{"compound": "ZnH(OH)", "space_group": "P2_1", "method": "r²SCAN+rVV10", "magnetic moment per formula unit [μB]": 0.00}
{"compound": "NaSr3Th2Cu5Si5", "space_group": "R3m", "method": "r²SCAN+rVV10", "remark": "the magnetic order is undecided", "magnetic moment per formula unit [μB]": 0.71}
{"compound": "Li2YSiN3", "space_group": "P-1", "method": "DFT-r2SCAN", "magnetic moment per formula unit [μB]": 0.00}
{"compound": "Na2MnVO4", "space_group": "Pc", "method": "DFT-PBE", "magnetic moment per formula unit [μB]": 4.0}
{"compound": "GaB2F7", "space_group": "Cm", "method": "r²SCAN+rVV10", "magnetic moment per formula unit [μB]": 0.00}
{"compound": "Y2CSe", "space_group": "R-3m", "method": "r²SCAN+rVV10", "magnetic moment per formula unit [μB]": 0.00}
{"compound": "CrMnCo4Al2", "space_group": "R-3m", "method": "DFT-HSE06", "remark": "another spin order may be lower", "magnetic moment per formula unit [μB]": 8.99}
{"compound": "KV(SO4)2", "space_group": "C2/m", "method": "r²SCAN+U", "remark": "the magnetic order is undecided", "magnetic moment per formula unit [μB]": 0.00}
{"compound": "Sb2IrCoO6", "space_group": "P4mm", "method": "rev-vdW-DF2", "remark": "another spin order may be lower", "magnetic moment per formula unit [μB]": 1.50}
{"compound": "V5Rh6Si", "space_group": "Immm", "method": "DFT-r2SCAN", "magnetic moment per formula unit [μB]": 0.00}
{"compound": "BaSrCr4O8", "space_group": "P-31m", "method": "DFT-PBEsol", "remark": "another spin order may be lower", "magnetic moment per formula unit [μB]": 12.00}
{"compound": "Cs2KLaCl6", "space_group": "Fm-3m", "method": "r²SCAN0", "magnetic moment per formula unit [μB]": 0.00}
{"compound": "KSbO3 (potassium metaantimonate)", "space_group": "Fd-3m", "method": "r²SCAN+rVV10", "magnetic moment per formula unit [μB]": 0.00}
{"compound": "Y2O2Te (yttrium oxytelluride)", "space_group": "I4/mmm", "method": "r²SCAN+rVV10", "magnetic moment per formula unit [μB]": 0.00}
{"compound": "CrPaF7", "space_group": "Imma", "method": "r²SCAN+U", "remark": "the magnetic order is undecided", "magnetic moment per formula unit [μB]": 0.00}
{"compound": "MgBe4C2HF", "space_group": "P6_3mc", "method": "DFT-r2SCAN", "magnetic moment per formula unit [μB]": 0.00}